First-principles data

[DFT (r2SCAN)] Al5As3S3 (Pmm2): largest longitudinal component of the piezoelectric stress tensor in any direction = 0.17 C/m², longitudinal d_max = 2.9 pC/N, maximum shear piezoelectric coefficient d = 7.3 pC/N, hydrostatic d coefficient magnitude = 0.1 pC/N, highest longitudinal piezoelectric coefficient g = 39.5 mV m/N, max. coupling kt² = 0.4 %
[r²SCAN+rVV10] NaAgTe2Se4 (I-42m): computed E_gap with SO coupling = 0.00 eV
[r²SCAN+rVV10] K2InP2S7 (C2/m) (remark: elastically unstable): elastic constant C44 = -1.5 GPa, elastic constant C55 = 11.7 GPa, elastic constant C66 = 5.6 GPa, elastic constant C15 = -2.0 GPa, elastic constant C25 = 1.6 GPa, elastic constant C35 = -0.1 GPa
[DFT (r2SCAN)] BaBi2O6 (P-31m): r2SCAN phonon thermal conductivity in the a direction at 300 K from Boltzmann transport theory = 4.94 W m⁻¹ K⁻¹, r2SCAN lattice thermal conductivity κL in the b direction at 300 K from the phonon Boltzmann equation = 4.94 W m⁻¹ K⁻¹, c-axis lattice thermal conductivity at 300 K from the Boltzmann transport equation with r2SCAN = 2.62 W m⁻¹ K⁻¹, mean free path above which phonons carry half of the heat at 300 K (Boltzmann transport, r²SCAN) = 21.9 nm, isotopically pure average lattice thermal conductivity at 300 K (r2SCAN, BTE) = 4.18 W m⁻¹ K⁻¹, 4ph scattering rate Γ_4ph normalised by the total rate for heat-carrying modes at 300 K (BTE with r2SCAN force constants) = 6.7 %
[hybrid DFT (HSE06)] TiO2 (I4/m), at the lattice parameters of GeO2: computed band gap = 4.3 eV [lab value: unstrained TiO2 (phase not stated): band gap = 3.2 eV]
[DFT (PBEsol)] Co4PtNi (P-6m2): density = 11.85 g cm⁻³, average nearest-neighbor distance = 2.433 angstrom, lattice constant a = 2.561 angstrom, c = 12.07 angstrom, average of the 12 shortest interatomic distances from the Pt site = 2.605 angstrom
[DFT (r2SCAN)] TiFe4Ir (F-43m): μ_Ti = -0.81 Bohr magnetons, μ_Fe = 2.70 Bohr magnetons, μ_Ir = 0.80 Bohr magnetons
[DFT (r2SCAN)] Y8Te3 (R-3m), at the lattice parameters of Y8Se3: average nearest-neighbor distance = 3.146 angstrom, average of the 6 shortest interatomic distances from the Te site = 2.991 angstrom
[rev-vdW-DF2] Nb3S4 (P63/m), Ti substituting for Nb, 1 in 12 (remark: doubtful: it includes the strain energy of another functional's geometry): substitution energy E_sub = -0.7 eV
[DFT (PBEsol)] Pb2MgS3 (I4/mmm): atomic volume = 23 Å³/atom
[r²SCAN+U] Ba2CrWO6 (I4/mmm): abs(m_spin) on Cr (SOC) = 3.03 Bohr magnetons
[r²SCAN+U shifted to the HSE06 gap] Ca2FeAl2Si3O12(OH) (P2_1/m): index of refraction at 589 nm for light polarized 12° from the c-axis = 1.73, refractive index along the b axis at 589 nm = 1.75, n(589 nm) at 38° from the a axis = 1.77 [lab value: refractive index = 1.768 (epidote, single crystal, at 589 nm, greatest principal value, natural, about 0.93 Fe3+ per formula)]